Calculated properties

Tl5Rh2Cl12 (space group C2/m); r²SCAN+rVV10; average net Bader charge per Tl atom 0.84 e; average net Bader charge per Rh atom 0.97 e; average net Bader charge per Cl atom -0.51 e